Computed values

We ran PBEsol+DMFT on Ti6MoSb2 (P-62m, #189) and found that its linear specific heat coefficient γ is 20.304 mJ/(mol K²). When VNi7 (Fm-3m) (+1% biaxial strain in the (001) plane) is calculated with PBEsol+DMFT, the linear specific heat coefficient γ is 51.696 mJ/(mol K²). When Ru3Ge (Pm-3m) is calculated with PBEsol+DMFT, the linear specific heat coefficient γ is 30.400 mJ/(mol K²). When infinite-layer SrCuO2 (P4/mmm) (+1.5% uniaxial strain along [001]) is calculated with PBEsol+DMFT, the linear specific heat coefficient γ is 2.776 mJ/(mol K²). We ran PBEsol+DMFT on MnCo5Ga6 (Cmmm, #65) and found that its linear specific heat coefficient γ is 30.30 mJ/(mol K²). We ran PBEsol+DMFT on MAX-phase Mo2GaC and found that its linear specific heat coefficient γ is 5.812 mJ/(mol K²). We ran PBEsol+DMFT on a (11-20)-oriented surface of RuCo3Cu (R3m, #160) (5.1 Å thick layer) and found that its linear specific heat coefficient γ is 93.15 mJ/(mol K²). We ran PBEsol+DMFT on VTaC2 (C2/m, #12) and found that its linear specific heat coefficient γ is 5.100 mJ/(mol K²). When RhSn2 (I4/mcm, #140) is calculated with PBEsol+DMFT, the linear specific heat coefficient γ is 2.886 mJ/(mol K²). When YCo2B2 (Fddd, #70) is calculated with PBEsol+DMFT, the linear specific heat coefficient γ is 5.680 mJ/(mol K²). When MnCo7 (P-6m2, #187) is calculated with PBEsol+DMFT, the linear specific heat coefficient γ is 85.84 mJ/(mol K²). We ran PBEsol+DMFT on Zr2NbCN2 (I4/mmm) and found that its linear specific heat coefficient γ is 4.344 mJ/(mol K²). When MoVS2Se2 (P3m1, #156) (at a pressure of 1 GPa) is calculated with PBEsol+DMFT, the linear specific heat coefficient γ is 13.614 mJ/(mol K²). We ran PBEsol+DMFT on Ti3NbZn8 (P3m1, #156) and found that its linear specific heat coefficient γ is 59.23 mJ/(mol K²). We ran PBEsol+DMFT on TaMoS2Te2 (R3m, #160) and found that its linear specific heat coefficient γ is 10.530 mJ/(mol K²). We ran PBEsol+DMFT on L12 VPd3 (+1.5% axial strain in the [111] direction) (remark: not the ground state) and found that its linear specific heat coefficient γ is 74.60 mJ/(mol K²).